We ran r²SCAN on NbIn [I4/mmm] and found that its free-carrier plasma frequency is 3.45 eV, its Fermi velocity vF (rms) is 3.47 ×10⁵ m/s, its ρ0 × λ is 17.5 ×10⁻¹⁶ Ω m², its ωp,min is 2.77 eV, its largest principal plasma frequency is 4.53 eV and its ρ0λ along the best axis is 10.3 ×10⁻¹⁶ Ω m².

When YScZn6 [P4/mmm] is calculated with r²SCAN, the free-carrier plasma frequency is 5.56 eV, the Fermi velocity vF (rms) is 8.36 ×10⁵ m/s, the ρ0 × λ is 13.6 ×10⁻¹⁶ Ω m², the ωp,min is 5.54 eV, the largest principal plasma frequency is 5.58 eV and the ρ0λ along the best axis is 13.3 ×10⁻¹⁶ Ω m².